GeSi3H2Cl2 [Pm]; the study of doping limits (r2SCAN+rVV10, against HSE06's band edges); CBM energy minus n-type Fermi-level pinning energy 0.45 eV